First-principles data

Sr2MgIn8 in P4/mmm by r²SCAN → interband contribution to ε_2 at 0.5 eV 133, interband contribution to ε_2 at 0.75 eV 76, interband contribution to ε_2 at 1 eV 56, interband contribution to ε_2 at 1.25 eV 40, interband contribution to ε_2 at 1.5 eV 26, interband contribution to ε_2 at 2 eV 14
cesium gold vanadium telluride Cs2Au2VTe4 in C222, #21 by r2SCAN+rVV10 → formation energy from the elements -0.64 eV per atom
Li2HgGeSe4 in I-42m, at 300 K by r2SCAN+rVV10 → phonon frequency at which cumulative κ_lat reaches 50% of the total 30 cm-1, phonon frequency at which cumulative κ_lat reaches 90% of the total 99 cm-1
Li2SrMnCl8 in P-1 by r2SCAN+U+rVV10 → energy offset ΔE to the next same-spin valence band 0.00 eV
KPb2NpBr8 in P2/m by r2SCAN+rVV10 → magnitude of the spin contribution to the neptunium magnetic moment in the presence of SOC 3.62 Bohr magnetons, total spin magnetic moment with spin-orbit coupling 3.88 μB per formula unit
barium cobalt copper nitride Ba2CoCu2N2 in Cmce, #64 by GGA-PBEsol → mean atomic volume 19.2 Å3/atom
ZrTiCSe in P-6m2, #187 by r²SCAN → interband contribution to ε_2 at 3 eV 8.5, interband contribution to ε_2 at 5 eV 12
CaEuAuBi intermetallic in F-43m, #216 by r2SCAN+rVV10 → calculated band gap in the presence of spin-orbit coupling 0.00 eV